Calculated properties

Within r2SCAN+rVV10, Cs₃ScS₃ in C2/m is found to have a conduction-band density-of-states effective mass of 1.7 m0, an effective density of states in the conduction band at 300 K of 5.5e+19 per cm³, an energy separation to the next conduction band of 0.52 eV, a hole mass of 3.4 m0, a m*_DOS,h of 4.8 m0 and an effective density of states in the valence band at 300 K of 2.6e+20 per cm³.
Zr4VFe5 in P4/mmm was studied in r2SCAN meta-GGA, where its formation energy per atom equals 0.0 eV/atom.